* La2Rh6P [Fm-3m]: r2SCAN net magnetization 0.09 Bohr magnetons per atom
* NaCl-type strontium monotelluride: r2SCAN net magnetization 0.00 Bohr magnetons per atom
* FeB2O4 [C2/c]: PBEsol+SOC (remark: not the ground state) net magnetization 0.57 Bohr magnetons per atom
* Sc3Mn4Ge4 [Immm]: r2SCAN net magnetization 0.00 Bohr magnetons per atom
* CLYC (caesium lithium yttrium chloride): r²SCAN+rVV10 net magnetization 0.00 Bohr magnetons per atom
* SrIrO4 [C2/c]: r2SCAN net magnetization 0.00 Bohr magnetons per atom
* Au5ZnGa [Cmcm]: r2SCAN net magnetization 0.00 Bohr magnetons per atom
* BiMn2ScO6 [R3]: r²SCAN+U net magnetization 0.80 Bohr magnetons per atom
* Co2Te3 [R-3]: r²SCAN+rVV10 net magnetization 0.00 Bohr magnetons per atom
* CaCoIr3Sn2Sb10 [P1]: r2SCAN net magnetization 0.00 Bohr magnetons per atom
* BaNi3V2O8(OH)2 [R-3m]: r²SCAN+U net magnetization 0.00 Bohr magnetons per atom
* Pb2CrWO6 [Fm-3m], +1.6% strain along the [110] axis, no transverse cell relaxation: HSE06 net magnetization 0.20 Bohr magnetons per atom
* szmikite (MnSO4·H2O): r²SCAN+U net magnetization 0.00 Bohr magnetons per atom
* Pr2PdZnO6 [R-3]: r2SCAN net magnetization 0.40 Bohr magnetons per atom
* PrSCl [P4/nmm]: r2SCAN net magnetization 0.67 Bohr magnetons per atom
* Eu4Bi2O [I4/mmm]: r²SCAN+rVV10 net magnetization 4.00 Bohr magnetons per atom
* CaMg30CoO32 [P4/mmm]: r²SCAN+U net magnetization 0.05 Bohr magnetons per atom
* GdTlPo2 [R-3m]: r²SCAN+rVV10 net magnetization 0.00 Bohr magnetons per atom
* RbHgPuS3 [Cmcm]: r²SCAN+rVV10 net magnetization 0.83 Bohr magnetons per atom
* RbNaMoF6 [P-31c]: r²SCAN+U net magnetization 0.22 Bohr magnetons per atom
* Ti4GeBi2 [I4/mcm]: r2SCAN net magnetization 0.00 Bohr magnetons per atom
* ZrVZn [R3m]: r2SCAN net magnetization 0.06 Bohr magnetons per atom
* Ga2SeS2 [Imm2]: r²SCANh net magnetization 0.00 Bohr magnetons per atom
* Y2MnTe4 [R-3m]: r²SCAN+rVV10 (remark: the magnetic order is undecided) net magnetization 0.71 Bohr magnetons per atom
* C40 vanadium disilicide [P6422]: r²SCAN0 net magnetization 0.10 Bohr magnetons per atom
* big-cube Zr2Ni: r2SCAN net magnetization 0.00 Bohr magnetons per atom
* ordered Sc0.25Ga0.75N [Cm]: HSE06 net magnetization 0.00 Bohr magnetons per atom
* Zr3TaPd12 [P4/mmm]: r2SCAN net magnetization 0.04 Bohr magnetons per atom
* awaruite (Ni3Fe): HSE06 net magnetization 1.52 Bohr magnetons per atom; vs experiment: saturation moment per atom = 1.2 μB (Cu3Au type, ordered, approximate)
* Co2PdPt4 [I4mm]: r2SCAN net magnetization 0.82 Bohr magnetons per atom
* L12 Fe3Ga [Pm-3m]: PBEsol net magnetization 1.71 Bohr magnetons per atom
* Li2EuScF8 [I-4]: r2SCAN net magnetization 0.50 Bohr magnetons per atom